- monoclinic barium bismuthate (C2/m, monoclinic): HSE06 volume of the conventional unit cell 328.5 Å³, number of formula units Z 4
- Zn2SSe (P-4m2): PET-OMAD-S (machine-learned potential) conventional cell volume 165.9 Å³, number of formula units Z 2
- rhombohedral Ca3MgAl6O12 (R3m, rhombohedral): r²SCAN unit cell volume (hexagonal axes, 66 atoms) 1040 Å³
- orthorhombic W5Au (Cmmm, orthorhombic): HSE06 unit cell volume (Z = 2) 191.9 Å³, volume per atom 15.99 Å³
- orthorhombic Mg2Cd3S2Te3 (Imm2, orthorhombic): PET-MAD-S 1.6+D3(BJ) (machine-learned potential) volume of the unit cell (20 atoms) 590.7 Å³, volume per atom 29.54 Å³
- In3Se2S (Cm): PET-OMat-S+D3(BJ) (machine-learned potential) conventional cell volume (Z = 4) 678.8 Å³
- rhombohedral Pb2TeBr2 (R-3m, rhombohedral): r2SCAN+rVV10 volume of the conventional unit cell (hexagonal axes, Z = 3) 522.1 Å³, volume per atom 34.80 Å³
- monoclinic Sn4Se3S (Pm, monoclinic): HSE06 unit cell volume 218.0 Å³, number of atoms in the cell 8
- orthorhombic La2Pb5Sn3 (Cmmm, orthorhombic): r²SCAN volume of the conventional unit cell (20 atoms) 599.8 Å³, volume per atom 29.99 Å³
- monoclinic TaNbO5 (P2_1/m, monoclinic): SevenNet-l3i5 (machine-learned potential) conventional cell volume 201.7 Å³, number of formula units Z 2
- NaLaS2 (R-3m): r2SCAN+rVV10 unit-cell volume (hexagonal axes) 301.4 Å³, number of formula units Z 3
- hexagonal Hf4InGaO2 (P-6m2, hexagonal): r²SCAN cell volume V (8 atoms) 127.4 Å³
- orthorhombic MgZnPb6S6Se2 (Imm2, orthorhombic): r²SCAN conventional cell volume 805.4 Å³, number of atoms in the cell 32
- trigonal Si3C2Sn (P3m1, trigonal): r2SCAN+SOC unit-cell volume 183.1 Å³, number of formula units Z 2
- tetragonal La7Al4B36 (I4/mmm, tetragonal): r²SCAN unit cell volume 1065 Å³, number of atoms in the cell 94
- 36H-silicon carbide: CHGNet 0.3.0 (machine-learned potential) conventional cell volume (72 atoms) 755.6 Å³, volume per atom 10.49 Å³
- tetragonal Zr4Ni4LiAg (P4/m, tetragonal): SevenNet-l3i5 (machine-learned potential) cell volume V (Z = 1) 166.5 Å³
- rhombohedral BaTiO3 (R3m): r²SCAN cell volume V (hexagonal axes, Z = 3) 195.4 Å³
- monoclinic Si2GeSn (Cm, monoclinic): GFN1-xTB (tight binding) cell volume V 592.6 Å³, number of formula units Z 6
- Ta7Mo (I4/mmm): PBEsol unit cell volume 277.0 Å³, number of formula units Z 2
- monoclinic SrCa2PbCl8 (P2/m, monoclinic): r2SCAN+rVV10 unit cell volume (12 atoms) 354.2 Å³, volume per atom 29.52 Å³
- NaCl-type silver iodide: PET-MAD-S 1.6 (machine-learned potential) unit cell volume 233.6 Å³, number of formula units Z 4, volume per atom 29.20 Å³
- GdBi2O4F (R-3m): r²SCAN conventional cell volume (hexagonal axes) 366.2 Å³, number of formula units Z 3
- orthorhombic In3Al3P3Sb2As (Aem2, orthorhombic): PET-MAD-S 1.6 (machine-learned potential) unit cell volume 1243 Å³, number of formula units Z 4, volume per atom 25.89 Å³
- triclinic AlGa5N5P (P1, triclinic): PBEsol cell volume 149.8 Å³, number of formula units Z 1, volume per atom 12.48 Å³
- tetragonal HgZn4Te4S (I-4, tetragonal): r²SCAN volume of the conventional unit cell 552.8 Å³, number of formula units Z 2, volume per atom 27.64 Å³
- antiperovskite Ba3SnO (Pm-3m, cubic): PBEsol volume of the unit cell (Z = 1) 156.5 Å³
- monoclinic GeSi2O6 (C2, monoclinic): rigid-ion Morse (force field) conventional cell volume (18 atoms) 247.4 Å³, volume per atom 13.74 Å³
- rhombohedral Y2AlIr3 (R-3m, rhombohedral): MACE-MPA-0 (machine-learned potential) volume of the conventional unit cell (hexagonal axes) 329.1 Å³, number of formula units Z 3
- tetragonal Pb2NiAsO6 (I4/mmm, tetragonal): PBE+U cell volume (20 atoms) 242.4 Å³
- hexagonal-diamond germanium (P6_3/mmc, hexagonal): GFN1-xTB (tight binding) unit cell volume 97.39 Å³, number of atoms in the cell 4
- 2H-tin disulfide (P-3m1, trigonal): r2SCAN+D3(BJ) unit-cell volume (Z = 1) 69.04 Å³